FeY2SbO7 (Imma) by r2SCAN+U => isochoric heat capacity (50 K) 28 J/(mol K), isochoric heat capacity (100 K) 85 J/(mol K), isochoric heat capacity (200 K) 168 J/(mol K), isochoric heat capacity (298 K) 211 J/(mol K), isochoric heat capacity (600 K) 255 J/(mol K), isochoric heat capacity (1000 K) 267 J/(mol K)
TaPd5Cu2 (I4/mmm) by r²SCAN => isochoric heat capacity (50 K) 62.4 J/(mol K), isochoric heat capacity (100 K) 137.6 J/(mol K), isochoric heat capacity (200 K) 180.8 J/(mol K), isochoric heat capacity (298 K) 190.4 J/(mol K), isochoric heat capacity (600 K) 197.6 J/(mol K), isochoric heat capacity (1000 K) 198.4 J/(mol K)
YMnS3 (yttrium manganese sulfide) (Pnma) by r²SCAN => isochoric heat capacity (50 K) 26.5 J/(mol K), isochoric heat capacity (100 K) 67.0 J/(mol K), isochoric heat capacity (200 K) 103.5 J/(mol K), isochoric heat capacity (298 K) 114.0 J/(mol K), isochoric heat capacity (600 K) 122.0 J/(mol K), isochoric heat capacity (1000 K) 123.5 J/(mol K)
CuSb2Xe4F20 (I-4) by r2SCAN+rVV10 => isochoric heat capacity (50 K) 200 J/(mol K), isochoric heat capacity (100 K) 340 J/(mol K), isochoric heat capacity (200 K) 494 J/(mol K), isochoric heat capacity (298 K) 567 J/(mol K), isochoric heat capacity (600 K) 643 J/(mol K), isochoric heat capacity (1000 K) 662 J/(mol K)
RbFe2Se3 (rubidium iron selenide) (Cmcm) by r2SCAN+rVV10 => isochoric heat capacity (50 K) 61.8 J/(mol K), isochoric heat capacity (100 K) 102.6 J/(mol K), isochoric heat capacity (200 K) 132.6 J/(mol K), isochoric heat capacity (298 K) 141.6 J/(mol K), isochoric heat capacity (600 K) 147.6 J/(mol K), isochoric heat capacity (1000 K) 148.8 J/(mol K)
BaHBr (P4/nmm) by r2SCAN+rVV10 => isochoric heat capacity (50 K) 29.7 J/(mol K), isochoric heat capacity (100 K) 43.2 J/(mol K), isochoric heat capacity (200 K) 51.0 J/(mol K), isochoric heat capacity (298 K) 57.6 J/(mol K), isochoric heat capacity (600 K) 68.4 J/(mol K), isochoric heat capacity (1000 K) 72.3 J/(mol K)
Ag2GeO3 (P2_12_12_1) by r²SCAN => isochoric heat capacity (50 K) 40.2 J/(mol K), isochoric heat capacity (100 K) 70.8 J/(mol K), isochoric heat capacity (200 K) 103.8 J/(mol K), isochoric heat capacity (298 K) 120.6 J/(mol K), isochoric heat capacity (600 K) 140.4 J/(mol K), isochoric heat capacity (1000 K) 145.8 J/(mol K)
I-MoCu2S4 by r2SCAN+rVV10 => isochoric heat capacity (50 K) 39.9 J/(mol K), isochoric heat capacity (100 K) 86.1 J/(mol K), isochoric heat capacity (200 K) 135.8 J/(mol K), isochoric heat capacity (298 K) 154.0 J/(mol K), isochoric heat capacity (600 K) 168.7 J/(mol K), isochoric heat capacity (1000 K) 172.2 J/(mol K)
Cs2CdTe2 (cesium cadmium telluride) (Ibam) by r2SCAN+rVV10 => isochoric heat capacity (50 K) 87.5 J/(mol K), isochoric heat capacity (100 K) 112.0 J/(mol K), isochoric heat capacity (200 K) 121.5 J/(mol K), isochoric heat capacity (298 K) 123.0 J/(mol K), isochoric heat capacity (600 K) 124.5 J/(mol K), isochoric heat capacity (1000 K) 124.5 J/(mol K)
AgZn2BO4 (I-42m) by r²SCAN => isochoric heat capacity (50 K) 32.0 J/(mol K), isochoric heat capacity (100 K) 67.2 J/(mol K), isochoric heat capacity (200 K) 113.6 J/(mol K), isochoric heat capacity (298 K) 143.2 J/(mol K), isochoric heat capacity (600 K) 180.0 J/(mol K), isochoric heat capacity (1000 K) 192.0 J/(mol K)
K2Co3V2O10H2 (C2/m) by r2SCAN+U => isochoric heat capacity (50 K) 55 J/(mol K), isochoric heat capacity (100 K) 154 J/(mol K), isochoric heat capacity (200 K) 277 J/(mol K), isochoric heat capacity (298 K) 340 J/(mol K), isochoric heat capacity (600 K) 418 J/(mol K), isochoric heat capacity (1000 K) 445 J/(mol K)
intermetallic YPtSn (P-62m) by r²SCAN => isochoric heat capacity (50 K) 32.1 J/(mol K), isochoric heat capacity (100 K) 57.9 J/(mol K), isochoric heat capacity (200 K) 69.9 J/(mol K), isochoric heat capacity (298 K) 72.6 J/(mol K), isochoric heat capacity (600 K) 74.1 J/(mol K), isochoric heat capacity (1000 K) 74.7 J/(mol K)
NaPO3 (P-1) by r²SCAN => isochoric heat capacity (50 K) 14.5 J/(mol K), isochoric heat capacity (100 K) 38.0 J/(mol K), isochoric heat capacity (200 K) 67.0 J/(mol K), isochoric heat capacity (298 K) 83.5 J/(mol K), isochoric heat capacity (600 K) 108.0 J/(mol K), isochoric heat capacity (1000 K) 117.5 J/(mol K) [expt.: NaPO3 (phase not stated): heat capacity 92.5 J/(mol K) (290 to 317 K, heat-treated sample, mean over the temperature range)]
Rb3BAs2 (C2/c) by r2SCAN+rVV10 => isochoric heat capacity (50 K) 84.0 J/(mol K), isochoric heat capacity (100 K) 111.6 J/(mol K), isochoric heat capacity (200 K) 130.2 J/(mol K), isochoric heat capacity (298 K) 136.8 J/(mol K), isochoric heat capacity (600 K) 145.2 J/(mol K), isochoric heat capacity (1000 K) 147.6 J/(mol K)
Gd2Zn(SO4)2(TeO3)2 (P-1) by r²SCAN => isochoric heat capacity (50 K) 82 J/(mol K), isochoric heat capacity (100 K) 185 J/(mol K), isochoric heat capacity (200 K) 304 J/(mol K), isochoric heat capacity (298 K) 374 J/(mol K), isochoric heat capacity (600 K) 466 J/(mol K), isochoric heat capacity (1000 K) 500 J/(mol K)
ordered Cs0.5K0.5C2N3 (C2/c) by r²SCAN => isochoric heat capacity (50 K) 42.6 J/(mol K), isochoric heat capacity (100 K) 67.8 J/(mol K), isochoric heat capacity (200 K) 88.8 J/(mol K), isochoric heat capacity (298 K) 101.4 J/(mol K), isochoric heat capacity (600 K) 122.4 J/(mol K), isochoric heat capacity (1000 K) 135.0 J/(mol K)